HSE06+SOC predicts that n-type conduction in ZnGaAlSe$_{4}$ (space group I-4) has a thermopower S with 1e+18 carriers/cm³ at 600 K of -380 uV/K, a thermopower S with 1e+19 carriers/cm³ at 600 K of -195 uV/K and a thermopower S with 1e+20 carriers/cm³ at 600 K of -93 uV/K. HSE06+SOC predicts that electrons in Sr3SeS2 (space group P-3m1) has a thermopower S with 1e+18 carriers/cm³ at 600 K of -581 uV/K, a thermopower S with 1e+19 carriers/cm³ at 600 K of -384 uV/K, a thermopower S with 1e+20 carriers/cm³ at 600 K of -195 uV/K and a thermopower S with 1e+21 carriers/cm³ at 600 K of -60 uV/K. HSE06+SOC predicts that n-type conduction in Li$_{3}$Sc(BO$_{3}$)$_{2}$ (space group P2$_{1}$/c) has a thermopower S with 1e+18 carriers/cm³ at 600 K of -721 uV/K, a thermopower S with 1e+19 carriers/cm³ at 600 K of -523 uV/K, a thermopower S with 1e+20 carriers/cm³ at 600 K of -328 uV/K and a thermopower S with 1e+21 carriers/cm³ at 600 K of -151 uV/K. r²SCAN+SOC predicts that p-type carriers in sulvanite-type Cu$_{3}$TaS$_{4}$ has a thermopower S with 1e+18 carriers/cm³ at 600 K of 697 uV/K, a thermopower S with 1e+19 carriers/cm³ at 600 K of 499 uV/K, a thermopower S with 1e+20 carriers/cm³ at 600 K of 306 uV/K and a thermopower S with 1e+21 carriers/cm³ at 600 K of 138 uV/K. r²SCAN+SOC predicts that electrons in AlPSe4 (space group P-42c) has a thermopower S with 1e+18 carriers/cm³ at 600 K of -566 uV/K, a thermopower S with 1e+19 carriers/cm³ at 600 K of -368 uV/K and a thermopower S with 1e+20 carriers/cm³ at 600 K of -182 uV/K. r²SCAN+SOC predicts that p-type carriers in wurtzite-stannite Cu$_{2}$ZnSiSe$_{4}$ (remark: The undoped crystal's own electrons and holes change the coefficient by 10 μV/K or more up to 10¹⁸ per cm³ at 900 K, and the second set's often at heavier doping and lower temperature too. Those values hang on the gap, and on giving electrons and holes the same relaxation time. r2SCAN usually makes a gap too narrow. HSE06 gives these bands a gap of 1.64 eV) has a thermopower S with 1e+18 carriers/cm³ at 600 K of 594 uV/K, a thermopower S with 1e+19 carriers/cm³ at 600 K of 398 uV/K, a thermopower S with 1e+20 carriers/cm³ at 600 K of 217 uV/K and a thermopower S with 1e+21 carriers/cm³ at 600 K of 106 uV/K. r²SCAN+SOC gives p-type carriers in Mg$_{2}$TiIr$_{5}$B$_{2}$ (space group P4/mbm) (remark: The undoped crystal's own electrons and holes change the coefficient by 10 μV/K or more up to 10²¹ per cm³ at 300 K, up to 10²¹ at 600 K and up to 10²¹ at 900 K, and the second set's often at heavier doping and lower temperature too. Those values hang on the overlap, and on giving electrons and holes the same relaxation time. r2SCAN can close a real gap) a thermopower S with 1e+18 carriers/cm³ at 600 K of 11 uV/K, a thermopower S with 1e+19 carriers/cm³ at 600 K of 11 uV/K, a thermopower S with 1e+20 carriers/cm³ at 600 K of 11 uV/K and a thermopower S with 1e+21 carriers/cm³ at 600 K of 11 uV/K. r²SCAN+SOC predicts that n-type conduction in Ir$_{3}$Ge$_{7}$ (space group Im-3m) (remark: The undoped crystal's own electrons and holes change the coefficient by 10 μV/K or more up to 10²⁰ per cm³ at 300 K, up to 10²¹ at 600 K and up to 10²¹ at 900 K, and the second set's often at heavier doping and lower temperature too. Those values, of which some even have their sign reversed, hang on the overlap, and on giving electrons and holes the same relaxation time. HSE06 gives these bands no gap) has a thermopower S with 1e+18 carriers/cm³ at 600 K of 43 uV/K, a thermopower S with 1e+19 carriers/cm³ at 600 K of 43 uV/K, a thermopower S with 1e+20 carriers/cm³ at 600 K of 39 uV/K and a thermopower S with 1e+21 carriers/cm³ at 600 K of -29 uV/K.